DFT results

When rock-salt PbTe (space group #225) (uniaxial [111] strain of +1.2%) is calculated with r²SCAN (remark: doubtful), the mean high-frequency relative permittivity is 22.61 and the orientationally averaged refractive index in the long-wavelength limit is 4.755. When unstrained PbTe (Fm-3m) is measured, the refractive index is 5.66 (at 10000 nm, 300 K). When unstrained PbTe (rock-salt, Fm-3m) is measured, the electronic permittivity is 32.6.
When the (1-11) surface of Ti8GeSi7 (space group P-1) (ending in GeSi3 over 4 Ti) is calculated with r²SCAN, the outward relaxation of surface Si atoms relative to the slab center is 0.12 Å and the outward relaxation of surface Ge atoms relative to the slab center is 0.20 Å.
When FeNi$_2$Al$_3$ (space group #123) is calculated with r²SCAN, the minimum Fe–Al interatomic distance is 2.47 Å and the minimum Ni–Al interatomic distance is 2.47 Å.
We ran r²SCAN on AgSc(SeO4)2 (space group C2/m) and found that its energy above hull (E$_{hull}$) is 12 meV per atom, its cohesive energy (E$_{coh}$) is 4.21 eV atom⁻¹ and its calculated density is 4.14 g cm⁻³.
We ran HSE06 on LiSiBS$_4$ (space group #82) and found that its theoretical electronic band gap is 4.06 eV.
We ran r²SCAN on CaLa2GaO (space group P4/mmm) and found that its reflectivity for light of wavelength 450 nm is 48 %, its reflectivity for light of wavelength 550 nm is 52 %, its reflectivity for light of wavelength 633 nm is 56 % and its reflectivity for light of wavelength 650 nm is 56 %.
When holes in BaYCuTeSe$_2$ (space group #63) is calculated with HSE06 + spin-orbit coupling, the largest ratio of power factor to scattering time at room temperature is 3.8 ×10¹⁰ W/(m K² s), the largest ratio of power factor to scattering time at 600 K is 11 ×10¹⁰ W/(m K² s) and the largest ratio of power factor to scattering time at 900 K is 20 ×10¹⁰ W/(m K² s).
We ran r²SCAN+U on KCoO$_2$ (space group #166) (spin-restricted) and found that its rigidity modulus is 93.3 GPa and its elastic modulus is 231 GPa.
When delafossite YCuO2 (space group R-3m) is calculated with HSE06+BSE, the exciton binding energy (lowest direct state) is 0.939 eV, the lowest dipole-allowed exciton energy is 3.571 eV and the refractive index n at 589 nm with electron-hole interaction is 2.351.
We ran LDA on LiN3 (space group R-3m) and found that its electron effective mass m* is 1.45 m_0.
We ran PET-MAD-S 1.6 (machine-learned potential) on Ba$_4$Cu$_2$Sb$_3$P (space group #8) and found that its G$_{Hill}$ is 19.86 GPa, its Hill Young's modulus E$_H$ is 50.19 GPa, its isotropic Poisson ratio (VRH) is 0.264, its polycrystalline P-wave velocity is 3.383 km s⁻¹, its polycrystalline transverse sound velocity is 1.916 km s⁻¹ and its θ$_D$ from elastic constants is 197.9 K.
We ran r²SCAN+U on CuGeO$_3$ (space group #2) and found that its mean net atomic charge of Cu from Bader analysis is 1.29 e, its mean net atomic charge of Ge from Bader analysis is 2.46 e and its mean net atomic charge of O from Bader analysis is -1.25 e.